DFT results

Formula & Space group & Method & Result \\
\hline
trigonal FeBPO4(OH)2 & P3221, no. 154 & r2SCAN+U & density of states effective mass for electrons 6.3 m0; NC (300 K) 4e+20 cm⁻³; separation between the lowest conduction band and the next one of the same spin 0.00 eV; ΔE from CBM to opposite-spin CBM 0.65 eV; valence-band hole effective mass 16 m0; hole DOS mass mdh 11 m0 \\
Sr3(BH4)3(BO3) & Cmc21 & DFT (r2SCAN) & density of states effective mass for electrons 0.83 m0; NC (300 K) 1.9e+19 cm⁻³; energy separation to the next conduction band 0.32 eV; valence-band hole effective mass 3.5 m0; hole DOS mass mdh 3.2 m0; 300 K effective density of valence-band states NV 1.4e+20 cm⁻³ \\
orthorhombic Ca4PNSe & Cmcm, no. 63 & DFT (r2SCAN) & density of states effective mass for electrons 0.46 m0; NC (300 K) 7.9e+18 cm⁻³; energy separation to the next conduction band 0.69 eV; valence-band hole effective mass 0.57 m0; hole DOS mass mdh 0.80 m0; 300 K effective density of valence-band states NV 1.8e+19 cm⁻³ \\
alunite (KAl3(SO4)2(OH)6) & - & DFT (r2SCAN) & density of states effective mass for electrons 0.50 m0; NC (300 K) 9e+18 cm⁻³; energy separation to the next conduction band 2.12 eV; valence-band hole effective mass 2.6 m0; hole DOS mass mdh 6.1 m0; 300 K effective density of valence-band states NV 3.8e+20 cm⁻³ \\
orthorhombic LaCuO3 & Pbcm, no. 57 & DFT (r2SCAN) & density of states effective mass for electrons 5.4 m0; NC (300 K) 3.1e+20 cm⁻³; energy separation to the next conduction band 0.00 eV; valence-band hole effective mass 3.8 m0; hole DOS mass mdh 4.8 m0; 300 K effective density of valence-band states NV 2.6e+20 cm⁻³ \\
orthorhombic Rb2KTiCl6 & Immm, no. 71 & r2SCAN+U+rVV10 & density of states effective mass for electrons 3.1 m0; NC (300 K) 1.4e+20 cm⁻³; separation between the lowest conduction band and the next one of the same spin 0.02 eV; ΔE from CBM to opposite-spin CBM 0.62 eV; valence-band hole effective mass 5.9 m0; hole DOS mass mdh 3.1 m0 \\
cubic Er2(CO3)3 & I213, no. 199 & DFT (r2SCAN) & density of states effective mass for electrons 11 m0; NC (300 K) 8.8e+20 cm⁻³; energy separation to the next conduction band 0.00 eV \\
C4H3Br3N2 & P-1 & r2SCAN+rVV10 & density of states effective mass for electrons 2.8 m0; NC (300 K) 1.2e+20 cm⁻³; energy separation to the next conduction band 0.07 eV; valence-band hole effective mass 5.3 m0; hole DOS mass mdh 4.2 m0; 300 K effective density of valence-band states NV 2.2e+20 cm⁻³ \\
Cs6Br2ClF3 & C2/m & r2SCAN+rVV10 & density of states effective mass for electrons 0.41 m0; NC (300 K) 6.5e+18 cm⁻³; energy separation to the next conduction band 0.27 eV; valence-band hole effective mass 5.2 m0; hole DOS mass mdh 6.6 m0; 300 K effective density of valence-band states NV 4.3e+20 cm⁻³ \\
monoclinic Sr2SiTe2S2 & P21/m, no. 11 & r2SCAN+rVV10 & density of states effective mass for electrons 0.54 m0; NC (300 K) 9.9e+18 cm⁻³; energy separation to the next conduction band 0.43 eV; valence-band hole effective mass 0.56 m0; hole DOS mass mdh 0.61 m0; 300 K effective density of valence-band states NV 1.2e+19 cm⁻³ \\
cubic Ba2TaWO6 & Fm-3m, no. 225 & r2SCAN+U & density of states effective mass for electrons 1.4 m0; NC (300 K) 4.4e+19 cm⁻³; separation between the lowest conduction band and the next one of the same spin 0.84 eV; valence-band hole effective mass 1.5 m0; hole DOS mass mdh 3.0 m0; 300 K effective density of valence-band states NV 1.3e+20 cm⁻³ \\
hexagonal Ho(OH)3 & - & DFT (r2SCAN) & density of states effective mass for electrons 0.57 m0; NC (300 K) 1.1e+19 cm⁻³; energy separation to the next conduction band 1.90 eV; valence-band hole effective mass 1.2 m0; hole DOS mass mdh 1.4 m0; 300 K effective density of valence-band states NV 4.2e+19 cm⁻³ \\
LiBa2IO6 & Fm-3m & DFT (r2SCAN) & density of states effective mass for electrons 0.62 m0; NC (300 K) 1.2e+19 cm⁻³; energy separation to the next conduction band 2.70 eV; valence-band hole effective mass 2.6 m0; hole DOS mass mdh 8.2 m0; 300 K effective density of valence-band states NV 5.9e+20 cm⁻³ \\
orthorhombic Li4TaN3 & Ibca, no. 73 & DFT (r2SCAN) & density of states effective mass for electrons 1.7 m0; NC (300 K) 5.7e+19 cm⁻³; energy separation to the next conduction band 0.13 eV; valence-band hole effective mass 2.7 m0; hole DOS mass mdh 4.4 m0; 300 K effective density of valence-band states NV 2.3e+20 cm⁻³ \\
monoclinic LaInGeS4 & P21, no. 4 & r2SCAN+rVV10 & density of states effective mass for electrons 1.4 m0; NC (300 K) 4.1e+19 cm⁻³; energy separation to the next conduction band 0.35 eV; valence-band hole effective mass 0.80 m0; hole DOS mass mdh 1.4 m0; 300 K effective density of valence-band states NV 4.2e+19 cm⁻³ \\
orthorhombic YNbIr2Sb2 & Pmn21, no. 31 & DFT (r2SCAN) & density of states effective mass for electrons 1.2 m0; NC (300 K) 3.5e+19 cm⁻³; energy separation to the next conduction band 0.00 eV; valence-band hole effective mass 0.73 m0; hole DOS mass mdh 1.6 m0; 300 K effective density of valence-band states NV 5.1e+19 cm⁻³ \\
monoclinic ReI3 & P21/m, no. 11 & r2SCAN+rVV10 & density of states effective mass for electrons 7.9 m0; NC (300 K) 5.6e+20 cm⁻³; energy separation to the next conduction band 0.00 eV; valence-band hole effective mass 4.1 m0; hole DOS mass mdh 3.6 m0; 300 K effective density of valence-band states NV 1.7e+20 cm⁻³ \\
MgSeO4 & Cmce & DFT (r2SCAN) & density of states effective mass for electrons 0.46 m0; NC (300 K) 8e+18 cm⁻³; energy separation to the next conduction band 1.66 eV; valence-band hole effective mass 3.9 m0; hole DOS mass mdh 6.5 m0; 300 K effective density of valence-band states NV 4.2e+20 cm⁻³ \\
Na3Tl2I5 & R-3m & r2SCAN+rVV10 & density of states effective mass for electrons 1.4 m0; NC (300 K) 4.2e+19 cm⁻³; energy separation to the next conduction band 0.31 eV; valence-band hole effective mass 0.84 m0; hole DOS mass mdh 1.0 m0; 300 K effective density of valence-band states NV 2.6e+19 cm⁻³ \\
monoclinic C6H6CdN8O4 & C2/c, no. 15 & r2SCAN+rVV10 & density of states effective mass for electrons 20 m0; NC (300 K) 2.2e+21 cm⁻³; energy separation to the next conduction band 0.00 eV; valence-band hole effective mass 16 m0; hole DOS mass mdh 17 m0; 300 K effective density of valence-band states NV 1.7e+21 cm⁻³ \\
monoclinic BaPtO3 & C2/m, no. 12 & DFT (r2SCAN) & density of states effective mass for electrons 3.8 m0; NC (300 K) 1.9e+20 cm⁻³; energy separation to the next conduction band 0.09 eV; valence-band hole effective mass 2.6 m0; hole DOS mass mdh 5.3 m0; 300 K effective density of valence-band states NV 3e+20 cm⁻³ \\
rhombohedral DyHI2 & R3m, no. 160 & r2SCAN+rVV10 & density of states effective mass for electrons 3.8 m0; NC (300 K) 1.9e+20 cm⁻³; energy separation to the next conduction band 0.59 eV; valence-band hole effective mass 1.1 m0; hole DOS mass mdh 1.8 m0; 300 K effective density of valence-band states NV 6e+19 cm⁻³ \\
tetragonal Li2BaU2S7 & I4/mmm, no. 139 & DFT (r2SCAN) & density of states effective mass for electrons 14 m0; NC (300 K) 1.3e+21 cm⁻³; separation between the lowest conduction band and the next one of the same spin 0.00 eV; hole DOS mass mdh 34 m0; 300 K effective density of valence-band states NV 4.9e+21 cm⁻³; energy separation to the next valence band of the same spin 0.00 eV \\
LiScSi2O6 pyroxene & C2/c, no. 15 & DFT (r2SCAN) & density of states effective mass for electrons 9.6 m0; NC (300 K) 7.4e+20 cm⁻³; energy separation to the next conduction band 0.00 eV; valence-band hole effective mass 4.2 m0; hole DOS mass mdh 7.2 m0; 300 K effective density of valence-band states NV 4.8e+20 cm⁻³ \\
Rb2NiO2 & I4/mmm & r2SCAN+U & density of states effective mass for electrons 24 m0; NC (300 K) 2.9e+21 cm⁻³; separation between the lowest conduction band and the next one of the same spin 0.00 eV; valence-band hole effective mass 4.5 m0; hole DOS mass mdh 12 m0; 300 K effective density of valence-band states NV 1.1e+21 cm⁻³ \\
Ba5Bi5O13 & C2 & DFT (r2SCAN) & density of states effective mass for electrons 1.2 m0; NC (300 K) 3.3e+19 cm⁻³; energy separation to the next conduction band 0.21 eV; valence-band hole effective mass 0.53 m0; hole DOS mass mdh 0.57 m0; 300 K effective density of valence-band states NV 1.1e+19 cm⁻³ \\
tetragonal Li2PrTbO2Se2 & P4mm, no. 99 & DFT (r2SCAN) & density of states effective mass for electrons 1.4 m0; NC (300 K) 4.2e+19 cm⁻³; energy separation to the next conduction band 0.28 eV; valence-band hole effective mass 0.79 m0; hole DOS mass mdh 3.7 m0; 300 K effective density of valence-band states NV 1.8e+20 cm⁻³ \\
orthorhombic RbLuZnSe3 & Cmcm, no. 63 & r2SCAN+rVV10 & density of states effective mass for electrons 0.80 m0; NC (300 K) 1.8e+19 cm⁻³; energy separation to the next conduction band 0.32 eV; valence-band hole effective mass 0.60 m0; hole DOS mass mdh 1.0 m0; 300 K effective density of valence-band states NV 2.6e+19 cm⁻³ \\
monoclinic C13H7Cl2FO2 & P21, no. 4 & r2SCAN+rVV10 & density of states effective mass for electrons 5.2 m0; NC (300 K) 3e+20 cm⁻³; energy separation to the next conduction band 0.01 eV; valence-band hole effective mass 22 m0; hole DOS mass mdh 9.7 m0; 300 K effective density of valence-band states NV 7.6e+20 cm⁻³ \\
tetragonal Cs5HBr4 & I4/mmm, no. 139 & r2SCAN+rVV10 & density of states effective mass for electrons 0.68 m0; NC (300 K) 1.4e+19 cm⁻³; energy separation to the next conduction band 0.20 eV; valence-band hole effective mass 2.3 m0; hole DOS mass mdh 3.9 m0; 300 K effective density of valence-band states NV 1.9e+20 cm⁻³ \\
rhombohedral Mg2PSe & R3m, no. 160 & DFT (r2SCAN) & density of states effective mass for electrons 0.21 m0; NC (300 K) 2.5e+18 cm⁻³; energy separation to the next conduction band 0.78 eV; valence-band hole effective mass 1.1 m0; hole DOS mass mdh 2.7 m0; 300 K effective density of valence-band states NV 1.1e+20 cm⁻³ \\
TlBi3O4Cl2 & Amm2 & r2SCAN+rVV10 & density of states effective mass for electrons 0.38 m0; NC (300 K) 5.9e+18 cm⁻³; energy separation to the next conduction band 0.96 eV; valence-band hole effective mass 2.2 m0; hole DOS mass mdh 4.5 m0; 300 K effective density of valence-band states NV 2.4e+20 cm⁻³ \\